First-principles data

brannerite-type copper(II) metavanadate in C2/m, monoclinic by r2SCAN+U -> conventional cell volume (Z = 2) 198.0 Å³
monoclinic hafnium zirconium chloride (HfZrCl8) in P2, monoclinic by PET-OMat-S+D3(BJ) (machine-learned potential) -> volume of the conventional unit cell 275.1 Å³, number of formula units Z 1
MgHf2In3 in P4/mmm by DFT-PBEsol -> cell volume 127.4 Å³, number of atoms in the cell 6, volume per atom 21.23 Å³
tetragonal lead scandium zirconium oxide (PbSc2ZrO6) in I-42m, tetragonal by MACE-MPA-0 (machine-learned potential) -> unit cell volume 257.3 Å³, number of atoms in the cell 20
tetragonal anhydrous lithium hydroxide (LiOH) in P4/nmm, tetragonal by r2SCAN+D4 -> volume of the conventional unit cell (Z = 2) 50.37 Å³, volume per atom 8.395 Å³
orthorhombic titanium tantalum nitride (Ti2TaN3) in Immm, orthorhombic by DFT-r2SCAN -> unit cell volume 118.7 Å³, number of formula units Z 2
Ba2TiSnO6 in P4/mmm by rigid-ion Morse (force field) -> cell volume V (Z = 1) 134.4 Å³
trigonal barium strontium zinc arsenide (BaSrZnAs2) in P3m1, trigonal by DFT-PBEsol -> volume of the unit cell (5 atoms) 142.3 Å³
T′-Nd2CuO4 in I4/mmm by DFT-PBE -> unit cell volume 187.2 Å³, number of atoms in the cell 14
rock-salt barium monotelluride by vdW-DF2 -> cell volume (8 atoms) 375.0 Å³, volume per atom 46.88 Å³
trigonal Ni5AgIn9 intermetallic in P31m, trigonal by DFT-HSE06 -> unit-cell volume (15 atoms) 274.8 Å³
monoclinic Ba2(H2PO3)2(C2O4) in C2/c, monoclinic by r2SCAN+rVV10 -> unit cell volume (80 atoms) 976.0 Å³